DFT results

- TiN(100) on top of ZrN(100), coincidence cell 2: r²SCAN+rVV10 work of separation per unit area 1.24 J m⁻², smallest cross-interface atomic separation 2.44 angstrom, contact potential Vc 0.723 eV
- Cr2AlC(10-10) on top of BaMgF4(010): r²SCAN+rVV10 (remark: this method failed a lab check: work of separation) work of separation per unit area 0.59 J m⁻²
- Cu3TaTe4(110) on top of Cu2O(110): r²SCAN+rVV10 work of separation per unit area 0.868 J m⁻², smallest cross-interface atomic separation 1.98 angstrom
- Lu2SiO5(20-1) on top of t-HfO2(100): r²SCAN+rVV10 work of separation per unit area 1.66 J m⁻², smallest cross-interface atomic separation 2.02 angstrom, potential step due to the interface dipole 0.276 eV
- Cu(100) on top of SrWO4(001): r²SCAN+rVV10 (remark: this method failed a lab check: work of separation) work of separation per unit area 0.64 J m⁻²
- In2Ge2O7(010) on top of Sb2Te3(0001): r²SCAN+rVV10 work of separation per unit area 0.480 J m⁻², smallest cross-interface atomic separation 2.91 angstrom, potential step due to the interface dipole 0.861 eV
- Pm-3n W(110) on P42/nmc HfO2(100), fit 3: r²SCAN+rVV10 (remark: this method failed a lab check: work of separation) work of separation per unit area 2.83 J m⁻²
- LaB6(111) on top of InGaO3(0001): r²SCAN+rVV10 (remark: this method failed a lab check: work of separation) work of separation per unit area 1.31 J m⁻²